crystal & space group & system & functional & result \\
\hline
monoclinic Ge3Si & C2/m, monoclinic & [100] axis strained uniaxially by +1.5% & MACE-MPA-0 (machine-learned potential) & volume 22.7 Å³/atom \\
monoclinic Ag2HgSnSeS3 & Cm, monoclinic & - & HSE06 + spin-orbit coupling & undoped conductivity over relaxation time (best conducting, 600 K) 0.0016 ×10¹⁸ per Ω m s; undoped conductivity over relaxation time (best conducting, 900 K) 0.045 ×10¹⁸ per Ω m s; undoped conductivity over relaxation time (second, 600 K) 0.0014 ×10¹⁸ per Ω m s; undoped conductivity over relaxation time (second, 900 K) 0.039 ×10¹⁸ per Ω m s; undoped conductivity over relaxation time (third, 600 K) 0.0013 ×10¹⁸ per Ω m s; undoped conductivity over relaxation time (third, 900 K) 0.038 ×10¹⁸ per Ω m s \\
LaPdSbO6 & P312 & Sb vacancy & r2SCAN with HSE06 band edges & unpaired electrons (charge -4) 1; unpaired electrons (charge -5) 0.00 \\
NaF (100)/AlP (110) & - & - & r2SCAN+rVV10 & work of separation 0.568 J/m²; shortest distance across 1.78 Å; interface dipole -2.63 eV \\